Computed values

According to HSE06+SOC, the InAsP (P content 6.25%)/InP heterojunction grown on In0.8125Al0.1875As(001) has an electron barrier from the first layer into the second of 0.436 eV, a hole barrier from the first layer into the second of 0.352 eV, a computed first layer's gap of 0.370 eV and a computed second layer's gap of 1.158 eV.

At the a dielectric-dependent hybrid+SOC level, the KNbO3/K0.5Ag0.5Nb0.25Sb0.75O3 heterojunction grown on K0.5Ag0.5Nb0.25Sb0.75O3(001) (remark: this method failed a lab check: barrier for electrons) shows an electron barrier from the first layer into the second of 0.012 eV.

At the HSE06+SOC level, the SiGe (Ge content 71.875%)/Ge heterojunction grown on Ge(110) shows an electron barrier from the first layer into the second of 0.027 eV, a hole barrier from the first layer into the second of -0.189 eV, a computed first layer's gap of 0.878 eV and a computed second layer's gap of 0.716 eV.

According to a dielectric-dependent hybrid+SOC, the β-Al1.25In0.25Ga0.5O3/β-(Al0.75In0.25)2O3 heterojunction grown on β-Ga2O3(−201) has an electron barrier from the first layer into the second of 0.251 eV, a computed first layer's gap of 5.958 eV and a computed second layer's gap of 6.107 eV.

At the HSE06+SOC level, ZnSe0.5625Te0.4375/In0.5625Al0.4375As0.5625P0.4375 on In0.375Ga0.625As(110) (remark: this method failed a lab check: barrier for electrons) shows an electron barrier from the first layer into the second of -0.164 eV.

At the HSE06+SOC level, the InAlAs (In content 6.25%)/Al0.6875Ga0.3125As0.9375P0.0625 heterojunction grown on GaAs(001) shows an electron barrier from the first layer into the second of 0.126 eV, a hole barrier from the first layer into the second of -0.092 eV, a computed first layer's gap of 1.923 eV and a computed second layer's gap of 1.957 eV.

At the a dielectric-dependent hybrid+SOC level, the β-Ga2O3/β-AlGaO3 heterojunction grown on β-AlGaO3(−201) shows an electron barrier from the first layer into the second of 0.870 eV, a computed first layer's gap of 5.244 eV and a computed second layer's gap of 6.335 eV.

At the HSE06+SOC level, the GaAsSb (Sb content 31.25%)/Al0.6875Ga0.3125As0.6875Sb0.3125 heterojunction grown on InP(001) shows an electron barrier from the first layer into the second of 0.507 eV, a hole barrier from the first layer into the second of 0.368 eV, a computed first layer's gap of 0.628 eV and a computed second layer's gap of 1.50 eV.

According to a dielectric-dependent hybrid+SOC, the β-AlGaO3/β-AlIn0.5Ga0.5O3 heterojunction grown on β-Al1.25In0.25Ga0.5O3(−201) has an electron barrier from the first layer into the second of -0.609 eV, a computed first layer's gap of 6.209 eV and a computed second layer's gap of 5.104 eV.

At the HSE06+SOC level, the InP/InGaAs (In content 43.75%) heterojunction grown on InP(001) shows an electron barrier from the first layer into the second of -0.303 eV, a hole barrier from the first layer into the second of -0.454 eV, a computed first layer's gap of 1.38 eV and a computed second layer's gap of 0.627 eV.

According to a dielectric-dependent hybrid+SOC, Ba0.5Sr0.5TiO3/LaScO3 on Ba0.5Sr0.5TiO3(001) (remark: this method failed a lab check: barrier for electrons) has an electron barrier from the first layer into the second of 2.706 eV.

According to HSE06+SOC, the SiGe (Ge content 50%)/SiGe (Ge content 68.75%) heterojunction grown on Si0.75Ge0.25(001) has an electron barrier from the first layer into the second of 0.067 eV, a hole barrier from the first layer into the second of -0.198 eV, a computed first layer's gap of 0.902 eV and a computed second layer's gap of 0.771 eV.

At the HSE06+SOC level, GaAs/In0.75Ga0.25P0.875Sb0.125 on GaAs(001) shows an electron barrier from the first layer into the second of -0.088 eV, a hole barrier from the first layer into the second of -0.047 eV, a computed first layer's gap of 1.304 eV and a computed second layer's gap of 1.170 eV.

At the a dielectric-dependent hybrid+SOC level, the AgTaO3/KTaO3 heterojunction grown on KTaO3(001) (remark: this method failed a lab check: barrier for electrons) shows an electron barrier from the first layer into the second of -0.149 eV.

According to HSE06+SOC, In0.4375Ga0.5625As/Al0.625Ga0.375As0.625Sb0.375 on GaAs(001) has an electron barrier from the first layer into the second of 0.576 eV, a hole barrier from the first layer into the second of -0.0651 eV, a computed first layer's gap of 0.784 eV and a computed second layer's gap of 1.30 eV.

According to HSE06+SOC, the SiGe (Ge content 12.5%)/SiGe (Ge content 34.375%) heterojunction grown on Si(001) has an electron barrier from the first layer into the second of 0.0804 eV, a hole barrier from the first layer into the second of -0.227 eV, a computed first layer's gap of 1.02 eV and a computed second layer's gap of 0.875 eV.